{"formula": "MoCo2Al (110)", "sg": "P4/mmm, #123", "case": "9.5 Å film", "xc": "HISS", "remark": "doubtful: it includes the strain energy of another functional's geometry", "surface energy per unit area [J m-2]": 3.22}
{"formula": "MgBeSn2P4 (001)", "sg": "I-4, #82", "xc": "r²SCAN", "remark": "may be polar", "surface energy per unit area [J m-2]": 0.96}
{"formula": "CaSiTeO6 (11-20)", "sg": "P312, #149", "case": "top layer O, then O and O", "xc": "r²SCAN", "surface energy per unit area [J m-2]": 1.46}
{"formula": "Ca4PrTb3Al4Te16 (100)", "sg": "P1, #1", "xc": "r²SCAN+rVV10", "surface energy per unit area [J m-2]": 0.59}
{"formula": "Bi2CdSe4 (211)", "sg": "Fd-3m, #227", "xc": "r²SCAN", "surface energy per unit area [J m-2]": 0.30}
{"formula": "Sc6PdSi2 (10-10)", "sg": "P-62m, #189", "case": "6.3 Å film", "xc": "GGA-PBEsol", "surface energy per unit area [J m-2]": 1.39}
{"formula": "rhombohedral LaCuO3 (10-11)", "case": "top layer a half-occupied layer of LaO, then O", "xc": "r²SCAN", "surface energy per unit area [J m-2]": 1.54}
{"formula": "lithium scandium oxide (LiScO2)", "sg": "I41/amd, #141", "case": "(100) facet", "xc": "r²SCAN+rVV10", "surface energy per unit area [J m-2]": 1.21}
{"formula": "TaW3 (211)", "sg": "Fm-3m, #225", "xc": "r²SCAN+rVV10", "surface energy per unit area [J m-2]": 4.05}
{"formula": "HfTa3Si2 (201)", "sg": "Cmmm, #65", "xc": "r²SCAN", "surface energy per unit area [J m-2]": 2.71}
{"formula": "LiMn3Ge2Te6 (131)", "sg": "C2/m, #12", "xc": "r²SCAN", "surface energy per unit area [J m-2]": 0.28}
{"formula": "Mo3Al8 (10-1)", "sg": "C2/m, #12", "xc": "r²SCAN", "surface energy per unit area [J m-2]": 2.04}
{"formula": "Ca7PbZn24O32 (1-10)", "sg": "P1, #1", "xc": "r²SCAN", "surface energy per unit area [J m-2]": 0.64}
{"formula": "Ag3O", "sg": "P-31m", "case": "(0001) surface, ending in half a plane of O over 3 Ag", "xc": "r²SCAN", "surface energy per unit area [J m-2]": 0.95}
{"formula": "TaNb2C2 (01-15)", "sg": "R-3m, #166", "xc": "r²SCAN", "surface energy per unit area [J m-2]": 2.12}
{"formula": "CuGePS (010)", "sg": "Pca21, #29", "xc": "r²SCAN", "surface energy per unit area [J m-2]": 0.35}
{"formula": "LiBeP (21-30)", "sg": "P63mc, #186", "xc": "r²SCAN+rVV10", "remark": "perhaps lowered by a distortion", "surface energy per unit area [J m-2]": 0.87}
{"formula": "RbLiPbO3 (110)", "sg": "Cmcm, #63", "xc": "r²SCAN+rVV10", "surface energy per unit area [J m-2]": 0.41}
{"formula": "Co5Si (130)", "sg": "Pmmn, #59", "case": "top layer Co5Si, then Co5Si", "xc": "r²SCAN", "surface energy per unit area [J m-2]": 2.00}
{"formula": "NaAgMgZnGa2S6 (10-1)", "sg": "C2, #5", "xc": "r²SCAN", "surface energy per unit area [J m-2]": 0.47}
{"formula": "Zn15GeTe16 (110)", "sg": "I-43m, #217", "xc": "r²SCAN+rVV10", "surface energy per unit area [J m-2]": 0.36}
{"formula": "V6WO12", "sg": "R-3", "case": "(0001) surface", "xc": "r²SCAN", "surface energy per unit area [J m-2]": 0.79}
{"formula": "PbS", "sg": "Pnma", "case": "(100) surface", "xc": "r²SCAN+rVV10", "surface energy per unit area [J m-2]": 0.27}
{"formula": "Ti4Re3Pd", "sg": "P4/mmm", "case": "(210) surface", "xc": "r²SCAN", "surface energy per unit area [J m-2]": 3.00}